First-principles data

W₂V₃Nb₂ [C2/m] was studied in r2SCAN, where its minimum V–W interatomic distance equals 2.63 Å, its distance between nearest vanadium atoms equals 2.64 Å and its distance between nearest niobium atoms equals 2.71 Å.

Within r2SCAN, RuCrV₆ [Pm3̄] is found to have a distance between nearest vanadium atoms of 2.35 Å, a minimum V–Cr interatomic distance of 2.64 Å and a minimum V–Ru interatomic distance of 2.65 Å.

Within r2SCAN, Ag3Zn8 [C2/m] is found to have a minimum Ag–Zn interatomic distance of 2.72 Å and a distance between nearest zinc atoms of 2.72 Å.

Within r2SCAN, ordered In₀.₂₅Ga₀.₇₅N [P3m1] is found to have a minimum Ga–N interatomic distance of 1.92 Å and a minimum In–N interatomic distance of 2.08 Å.

Within r2SCAN, Pd₂Mn [Pnma] is found to have a minimum Mn–Pd interatomic distance of 2.67 Å.

Within r2SCAN, MoNb₆Ti [Cmmm] is found to have a minimum Nb–Mo interatomic distance of 2.79 Å, a distance between nearest niobium atoms of 2.83 Å and a minimum Ti–Nb interatomic distance of 2.84 Å.

Zr5Bi3N [P63/mcm] was studied in r2SCAN, where its minimum Zr–N interatomic distance equals 2.34 Å, its distance between nearest zirconium atoms equals 2.97 Å and its minimum Zr–Bi interatomic distance equals 2.99 Å.

Within r2SCAN+U, Cs2Cu2Si8O19 [P21/m] is found to have a minimum Si–O interatomic distance of 1.58 Å, a minimum Cu–O interatomic distance of 1.90 Å and a minimum Cs–O interatomic distance of 3.12 Å.

Within r2SCAN, Fe₃Cr [Fm3̄m] is found to have a minimum Cr–Fe interatomic distance of 2.49 Å and a distance between nearest iron atoms of 2.49 Å.

Pd₃Ru₃Nb₂ [Pmmm] was studied in r2SCAN, where its minimum Nb–Ru interatomic distance equals 2.69 Å, its distance between nearest palladium atoms equals 2.72 Å and its minimum Ru–Pd interatomic distance equals 2.72 Å.

Within r2SCAN, UB₂C [Pmma] is found to have a minimum B–C interatomic distance of 1.51 Å and a minimum U–C interatomic distance of 2.48 Å.

Co₂Fe [P2/m] was studied in r2SCAN, where its distance between nearest cobalt atoms equals 2.43 Å and its minimum Fe–Co interatomic distance equals 2.43 Å.

Within r2SCAN+rVV10, C28H28N2Ni2O14 [P-1] is found to have a minimum H–O interatomic distance of 0.98 Å, a minimum H–C interatomic distance of 1.08 Å, a minimum C–O interatomic distance of 1.25 Å, a minimum N–C interatomic distance of 1.34 Å, a distance between nearest carbon atoms of 1.38 Å and a minimum Ni–O interatomic distance of 1.99 Å.

Ti₂K₂Se₅ [C2/c] was studied in r2SCAN+rVV10, where its minimum Ti–Se interatomic distance equals 2.38 Å and its minimum K–Se interatomic distance equals 3.19 Å.

Within r2SCAN+rVV10, ScPuCl6 [C2/m] is found to have a minimum Sc–Cl interatomic distance of 2.48 Å and a minimum Pu–Cl interatomic distance of 2.70 Å.

NpNaCsF₆ [P3̄1c] was studied in r2SCAN, where its minimum Np–F interatomic distance equals 2.17 Å, its minimum Na–F interatomic distance equals 2.31 Å and its minimum Cs–F interatomic distance equals 3.03 Å.

SnScAuTe₃ [Cmcm] was studied in r2SCAN+rVV10, where its minimum Au–Te interatomic distance equals 2.75 Å, its minimum Sc–Te interatomic distance equals 2.96 Å and its minimum Au–Sn interatomic distance equals 3.04 Å.

Within r2SCAN, LaCu4AsP2 [P4/nmm] is found to have a distance between nearest phosphorus atoms of 2.29 Å, a minimum Cu–P interatomic distance of 2.41 Å, a minimum Cu–As interatomic distance of 2.46 Å and a minimum La–P interatomic distance of 3.09 Å.

Nb2Cu [P4/nmm] was studied in r2SCAN, where its distance between nearest copper atoms equals 2.62 Å, its minimum Nb–Cu interatomic distance equals 2.66 Å and its distance between nearest niobium atoms equals 2.82 Å.

ZnNi₄ [R3̄m] was studied in r2SCAN, where its distance between nearest nickel atoms equals 2.45 Å and its distance between nearest zinc atoms equals 2.51 Å.